Simulation summary

Al1 Hf2 Mo1 (P4/mmm) by r2SCAN → ε$_{2}$ at 0.5 eV excluding the intraband (Drude) term 49, ε$_{2}$ at 0.75 eV excluding the intraband (Drude) term 25, ε$_{2}$ at 1 eV excluding the intraband (Drude) term 20, ε$_{2}$ at 1.25 eV excluding the intraband (Drude) term 19, ε$_{2}$ at 1.5 eV excluding the intraband (Drude) term 20, ε$_{2}$ at 2 eV excluding the intraband (Drude) term 16
As3 Pt4 Sb1 Sr2 (P$\bar{4}$m2) by r2SCAN → ε$_{2}$ at 3 eV excluding the intraband (Drude) term 8.9, ε$_{2}$ at 5 eV excluding the intraband (Drude) term 7.8
In1 Sr1 Y1 (I4/mmm) by r2SCAN → ε$_{2}$ at 0.5 eV excluding the intraband (Drude) term 28, ε$_{2}$ at 0.75 eV excluding the intraband (Drude) term 20, ε$_{2}$ at 1 eV excluding the intraband (Drude) term 22, ε$_{2}$ at 1.25 eV excluding the intraband (Drude) term 23, ε$_{2}$ at 1.5 eV excluding the intraband (Drude) term 25, ε$_{2}$ at 2 eV excluding the intraband (Drude) term 21
Nb1 Pd1 Pt1 (Cmcm) by r2SCAN → ε$_{2}$ at 0.5 eV excluding the intraband (Drude) term 53, ε$_{2}$ at 0.75 eV excluding the intraband (Drude) term 35, ε$_{2}$ at 1 eV excluding the intraband (Drude) term 33, ε$_{2}$ at 1.25 eV excluding the intraband (Drude) term 31, ε$_{2}$ at 1.5 eV excluding the intraband (Drude) term 25, ε$_{2}$ at 2 eV excluding the intraband (Drude) term 21